{"formula": "Fe2Co3Zn", "sg": "Cmmm, orthorhombic", "xc": "r²SCAN", "ε2 at 3 eV excluding the intraband (Drude) term": 18, "ε2 at 5 eV excluding the intraband (Drude) term": 4.8}
{"formula": "RbSbO2", "sg": "C2/c, monoclinic", "case": "holes in the valence band", "xc": "r2SCAN + spin-orbit coupling", "maximum power factor per unit relaxation time (PF/τ) at room temperature [×10¹⁰ W/(m K² s)]": 19, "maximum power factor per unit relaxation time (PF/τ) at 600 K [×10¹⁰ W/(m K² s)]": 30, "maximum power factor per unit relaxation time (PF/τ) at 900 K [×10¹⁰ W/(m K² s)]": 36}
{"formula": "K2TlPaTe4", "sg": "P2/m, monoclinic", "xc": "r2SCAN+rVV10 shifted to the HSE06 gap", "calculated absorption edge offset above Eg [eV]": 0.60, "direct absorption onset at α = 10 μm⁻¹ [eV]": 2.23, "589 nm absorption coefficient due to k-conserving transitions [per μm]": 3.7, "theoretical maximum power conversion efficiency of a 0.5 μm thick solar cell from direct absorption [%]": 17.1}
{"formula": "DyAlGe", "sg": "Cmcm, orthorhombic", "xc": "PBEsol", "300 K nanowire resistivity for a square cross section 8 nm on a side [uOhm cm]": 32.9}